First-principles data

Within MACE-MPA-0 (machine-learned potential), rhombohedral silver metaantimonate [No. 167] is found to have a cell volume (hexagonal axes) of 377.7 Å³ and a number of atoms in the cell of 30.
Sn5Ge4C [R3m] was studied in SevenNet-l3i5 (machine-learned potential), where its cell volume (hexagonal axes) equals 799.6 Å³ and its number of atoms in the cell equals 30.
Rh6SnSb [Fm-3m] was studied in mBEEF, where its cell volume equals 474.9 Å³ and its number of formula units Z equals 4.
tetragonal LaPd<sub>4</sub>Ga<sub>2</sub> [No. 136] was studied in r²SCAN, where its cell volume (14 atoms) equals 248.2 Å³.
Within PBE, orthorhombic NbPdSi [No. 62] is found to have a cell volume of 183.5 Å³ and a number of formula units Z of 4.
Within PBEsol, rhombohedral LuAl<sub>23</sub>B<sub>48</sub> [No. 166] is found to have a cell volume (hexagonal axes) of 1853 Å³ and a number of formula units Z of 3.
tetragonal Ba<sub>4</sub>LiZn<sub>3</sub>Ge<sub>4</sub> [No. 121] was studied in PET-OMat-S (machine-learned potential), where its cell volume equals 657.6 Å³ and its number of formula units Z equals 2.
Within PBEsol, Ca2La [Fd-3m] is found to have a cell volume of 977.5 Å³ and a number of formula units Z of 8.
Within r²SCAN, orthorhombic SrCa<sub>2</sub>SnTe<sub>4</sub> [No. 42] is found to have a cell volume of 1093 Å³ and a number of formula units Z of 4.
RuPb15K8Cs8Cl48 [P-1] was studied in r2SCAN+rVV10, where its cell volume equals 2562 Å³ and its number of atoms in the cell equals 80.
Within r²SCAN, monoclinic AuInS<sub>2</sub> [No. 13] is found to have a cell volume (8 atoms) of 181.0 Å³.
Ge2S3F2 [P21/c] was studied in r²SCAN, where its cell volume (28 atoms) equals 632.8 Å³.
trigonal Ga<sub>4</sub>Al<sub>2</sub>NSb<sub>5</sub> [No. 156] was studied in vdW-DF-cx, where its cell volume (Z = 1) equals 321.3 Å³ and its volume per atom equals 26.78 Å³.
Within PET-MAD-S 1.6+D3(BJ) (machine-learned potential), Cs3RbK2Sb2 [P3m1] is found to have a cell volume of 390.4 Å³ and a number of formula units Z of 1.
tetragonal Ba<sub>3</sub>InO<sub>4</sub>F [No. 140] was studied in SevenNet-l3i5 (machine-learned potential), where its cell volume (Z = 4) equals 684.8 Å³ and its volume per atom equals 19.02 Å³.
tetragonal MgZnSi<sub>2</sub>As<sub>4</sub> [No. 82] was studied in r²SCAN, where its cell volume equals 359.2 Å³ and its number of atoms in the cell equals 16.
Within rev-vdW-DF2, orthorhombic SmHoIn<sub>2</sub>O<sub>6</sub> [No. 38] is found to have a cell volume (Z = 2) of 254.8 Å³ and a volume per atom of 12.74 Å³.
cubic PbAl<sub>2</sub>SnO<sub>6</sub> [No. 225] was studied in PBEsol, where its cell volume (Z = 4) equals 419.1 Å³.
trigonal HfPtSSe<sub>3</sub> [No. 156] was studied in r2SCAN+D3(BJ), where its cell volume equals 137.3 Å³ and its number of formula units Z equals 1.
rhombohedral HfZrTi<sub>2</sub>N<sub>4</sub> [No. 160] was studied in PET-OMAD-S (machine-learned potential), where its cell volume (hexagonal axes) equals 250.9 Å³ and its number of atoms in the cell equals 24.
Within MACE-MPA-0 (machine-learned potential), cubic SrCaHf<sub>2</sub>O<sub>6</sub> [No. 225] is found to have a cell volume (40 atoms) of 560.0 Å³.
KBiF4 [P4/mmm] was studied in r2SCAN+rVV10, where its cell volume equals 96.60 Å³, its number of formula units Z equals 1 and its volume per atom equals 16.10 Å³.
Within r²SCAN, tetragonal Zr<sub>2</sub>CrH<sub>6</sub> [No. 139] is found to have a cell volume of 152.3 Å³ and a number of atoms in the cell of 18.
MgCrF6 [P312] was studied in PET-OMat-S (machine-learned potential), where its cell volume (Z = 1) equals 95.45 Å³.